First-principles data

Crystal	Space group	System	Functional	Remark	Defect's acceptor level, above the valence-band top [eV]	Defect's deepest level, from the nearer band edge [eV]
orthorhombic Cs<sub>2</sub>Sn<sub>2</sub>ICl<sub>5</sub>	Amm2	substitutional sodium impurity at the tin site (Na<sub>Sn</sub>)	a hydrogen-like model (on r²SCAN+rVV10's band mass)	a hydrogen-like estimate	0.00	0.00